CuAu-ordered InGaP2 [P-4m2], In vacancy
functional: r2SCAN with HSE06 band edges
(3+/+) thermodynamic transition level above the valence band edge: 0.32 eV
(3+/+) thermodynamic transition level below the conduction band edge: 1.44 eV
(+/2−) thermodynamic transition level above the valence band edge: 0.89 eV
(+/2−) thermodynamic transition level below the conduction band edge: 0.87 eV
(2−/3−) thermodynamic transition level above the valence band edge: 1.15 eV
(2−/3−) thermodynamic transition level below the conduction band edge: 0.60 eV

C$_{8}$H$_{6}$N$_{2}$O$_{2}$Se$_{4}$ [P$\bar{1}$], cell parameters taken from C$_{8}$H$_{6}$N$_{2}$O$_{2}$S$_{4}$
functional: HSE06+D3(BJ)
computed energy gap: 1.2 eV

Ti$_{3}$VS$_{6}$ (titanium vanadium sulfide) [R$\bar{3}$]
functional: HSE
remark: doubtful: it includes the strain energy of another functional's geometry
formation energy per atom: -1.5 eV/atom

La$_{2}$IrZn$_{3}$ intermetallic [Cm]
functional: r²SCAN
number of electrons in occupied 3d states per Zn atom: 9.9
Zn 3d-band center vs. E$_{F}$ (occupied states): -7.32 eV

amorphous Ge47Te53 oxide
functional: r2SCAN+rVV10
remark: a learned potential made the glass
density: 4.950 g/cm^3
elastic modulus: 50.290 GPa
average cation coordination number: 4.196
mean bond length: 1.868 Å
ΔE$_{f}$: -1.375 eV/atom

K$_{3}$B$_{6}$O$_{10}$Br [R3m], Si-on-B substitution, at (0.25, 0.75, 0.34) on the 9b Wyckoff position
functional: r2SCAN with HSE06 band edges
emission FWHM at 300 K for hole capture in charge state -1: 1.08 eV

Ti$_{3}$Ir$_{4}$Al intermetallic [Pmma]
functional: r²SCAN
free-carrier plasma frequency: 3.55 eV
r.m.s. Fermi speed: 3.13 ×10⁵ m/s
ρλ: 13.0 ×10⁻¹⁶ Ω m²
min. plasma freq.: 2.16 eV
plasma frequency along the direction where it is highest: 4.15 eV
resistivity–mean free path product along the best axis: 9.83 ×10⁻¹⁶ Ω m²

triniobium octachloride (Nb$_{3}$Cl$_{8}$) [P$\bar{3}$m1]
functional: r2SCAN+rVV10
mean phonon frequency ⟨ω⟩ for Nb atoms: 216 cm^-1
mean phonon frequency ⟨ω⟩ for Cl atoms: 220 cm^-1

Ga$_{5}$As$_{3}$Te$_{3}$ [Cm]
functional: r2SCAN+rVV10
density: 5.52 g/cm^3
E$_{hull}$ (compound itself excluded from the hull): 26 meV/atom
cohesive energy per atom: 3.27 eV/atom

ordered Sc$_{0.5}$In$_{0.5}$N [R3m], -0.5% biaxial strain parallel to (0001)
functional: AM05
computed energy gap: 1.2 eV

SnCd$_{4}$SiO$_{8}$ [F$\bar{4}$3m]
functional: rMS-RPBEl
formation energy per atom: -1.3 eV/atom

CaZrS$_{3}$O$_{12}$ [R3c]
functional: r²SCAN
rigidity modulus: 18.7 GPa
Young's modulus E: 51.7 GPa
Poisson coefficient: 0.38
density: 2.53 g/cm^3
bulk modulus of elasticity: 71.4 GPa
universal anisotropy index A^U: 8.9